First-principles data

When Y6InGa2P3 [#12] is calculated with PET-OMat-S (machine-learned potential), the transverse speed of sound in a polycrystal is 2.808 km/s and the elastic Debye temperature is 316.9 K.
We ran DFT (PBEsol) on TaVTi4Ga2 [#139] and found that its transverse speed of sound in a polycrystal is 2.529 km/s and its elastic Debye temperature is 339.8 K.
We ran SevenNet-l3i5 (machine-learned potential) on ordered CdSiSb1.5As0.5 [#5] and found that its transverse speed of sound in a polycrystal is 1.657 km/s and its elastic Debye temperature is 179.4 K.
When Ti7MnGe4 [#12] is calculated with DFT (PBEsol), the transverse speed of sound in a polycrystal is 3.426 km/s and the elastic Debye temperature is 460.1 K.